{"formula": "orthorhombic lead monoxide", "case": "Pb 4f7/2 core level", "xc": "HSE06", "binding energy from the valence band top [eV]": 134.58}
{"formula": "barium lutetium oxide (BaLu2O4)", "sg": "Pnma, No. 62", "case": "Ba 3d core level, reference: barium, in space group 229", "xc": "r²SCAN", "binding energy from the valence band top [eV]": 778.02, "binding energy shift [eV]": -2.48, "initial state part of the shift [eV]": -4.18, "screening part of the shift [eV]": 1.70}